SCAN run on CdZnTe2 [P3m1] finished: volume of the unit cell = 124.6 Å³, number of atoms in the cell = 4, volume per atom = 31.16 Å³
r2SCAN+rVV10 run on HgGa4Sb4Te [#82] finished: unit cell volume (20 atoms) = 594.8 Å³
r2SCAN run on SmBi(PO4)2 [#4] finished: volume of the unit cell = 291.4 Å³, number of formula units Z = 2
r2SCAN run on TlSbO4 [#14] finished: conventional cell volume (Z = 2) = 155.4 Å³, volume per atom = 12.95 Å³
PET-MAD-S 1.6 (machine-learned potential) run on PbZrS3 [#62] finished: volume of the unit cell (20 atoms) = 493.6 Å³, volume per atom = 24.68 Å³
r2SCAN run on UAsTe [#129] finished: volume of the conventional unit cell = 156.9 Å³, number of formula units Z = 2, volume per atom = 26.16 Å³
r2SCAN+rVV10 run on Pd2HfS6 [#164] finished: volume of the conventional unit cell = 176.8 Å³, number of formula units Z = 1
r2SCAN run on gaspéite (nickelous carbonate) finished: unit cell volume (hexagonal axes, 30 atoms) = 267.6 Å³
r2SCAN+rVV10 run on TaMnCo2 [#225] finished: unit-cell volume = 208.6 Å³, number of formula units Z = 4
r2SCAN run on sodium lanthanum titanate [#123] finished: conventional cell volume = 117.0 Å³, number of formula units Z = 1, volume per atom = 11.70 Å³
vdW-DF3-opt2 run on PbSb4Te7 [#164] finished: cell volume V (12 atoms) = 393.4 Å³, volume per atom = 32.78 Å³
PET-MAD-S 1.6 (machine-learned potential) run on K4AuCl3 [#221] finished: unit cell volume (Z = 1) = 260.8 Å³, volume per atom = 32.60 Å³
r2SCAN+U run on KLi3Cu4F12 [C2/m] finished: volume of the unit cell (40 atoms) = 440.0 Å³
r2SCAN run on Tl2In4Ga4Te19 [#81] finished: cell volume = 993.5 Å³, number of formula units Z = 1, volume per atom = 34.26 Å³
HSE12s run on Hf3Ti2NbCoSb2 [#38] finished: unit cell volume = 339.5 Å³, number of atoms in the cell = 18
r2SCAN run on LaGaSe2 [Pmn21] finished: unit cell volume (8 atoms) = 200.3 Å³
r2SCAN run on Tl4Au6Se5 [#190] finished: volume of the conventional unit cell (Z = 2) = 839.1 Å³, volume per atom = 27.97 Å³
r2SCAN run on Mg3Au2Al [Immm] finished: unit cell volume = 229.4 Å³, number of atoms in the cell = 12, volume per atom = 19.12 Å³
PBE run on HfNb [#65] finished: volume of the conventional unit cell = 79.77 Å³, number of formula units Z = 2
r2SCAN run on MgPb5Se6 [#155] finished: unit cell volume (hexagonal axes) = 1227 Å³, number of formula units Z = 3
LDA run on Ta3ZnSi5 [C2] finished: unit-cell volume (18 atoms) = 256.7 Å³
r2SCAN run on TiCoIr2 [#123] finished: unit-cell volume = 54.12 Å³, number of atoms in the cell = 4
r2SCAN run on NaSrHg2 [#129] finished: unit cell volume (16 atoms) = 454.6 Å³
ωB97X run on Cs2K2Mg4Sb3As [#107] finished: conventional cell volume = 814.4 Å³, number of formula units Z = 2
r2SCAN run on Ir4Ga3Al [P4/mmm] finished: unit cell volume = 109.9 Å³, number of formula units Z = 1
rev-vdW-DF2 run on ZrPtSSe3 [#6] finished: cell volume = 266.8 Å³, number of atoms in the cell = 12
LDA run on Rb3ScCl6 [#148] finished: unit-cell volume (hexagonal axes) = 901.3 Å³, number of formula units Z = 3
r2SCAN+U run on La2ZnCrO6 [#2] finished: unit-cell volume = 119.2 Å³, number of formula units Z = 1
r2SCAN run on Hf3SnO8 [#3] finished: conventional cell volume = 144.8 Å³, number of formula units Z = 1, volume per atom = 12.07 Å³
r2SCAN run on BSi2Sb [#122] finished: unit-cell volume (Z = 4) = 296.0 Å³
r2SCAN run on CaCo6Ga6 [Immm] finished: cell volume = 359.8 Å³, number of formula units Z = 2
revTPSS run on Mn5GeB2 [#140] finished: unit cell volume = 322.9 Å³, number of atoms in the cell = 32